First-principles data

Within r2SCAN meta-GGA, ScRhIn2 in I4/mmm (remark: metallic, and in good metals electrons carry most of the heat) is found to have a Pugh's ductility index (B/G) of 2.16, a longitudinal sound velocity vL of 4.26 km/s, a S-wave velocity VS of 2.28 km/s, a mean sound speed of 2.54 km/s, a ΘD of 281 K and a κ_min of 0.67 W m-1 K-1.
HoAu in Pm-3m was studied in r2SCAN meta-GGA (remark: metallic, and in good metals electrons carry most of the heat), where its Pugh's ductility index (B/G) equals 2.79, its longitudinal sound velocity vL equals 3.33 km/s, its S-wave velocity VS equals 1.64 km/s, its mean sound speed equals 1.84 km/s, its ΘD equals 194 K and its κ_min equals 0.46 W m-1 K-1.
Within r2SCAN meta-GGA, Sc4BiP2 in Cmcm (remark: metallic, and in good metals electrons carry most of the heat) is found to have a Pugh's ductility index (B/G) of 1.83, a longitudinal sound velocity vL of 5.42 km/s, a S-wave velocity VS of 3.04 km/s, a mean sound speed of 3.39 km/s, a ΘD of 361 K and a κ_min of 0.82 W m-1 K-1.
Within r2SCAN meta-GGA, V4Co2N in Fd-3m (remark: metallic, and in good metals electrons carry most of the heat) is found to have a Pugh's ductility index (B/G) of 1.95, a longitudinal sound velocity vL of 7.54 km/s, a S-wave velocity VS of 4.16 km/s, a mean sound speed of 4.63 km/s, a ΘD of 617 K and a κ_min of 1.8 W m-1 K-1.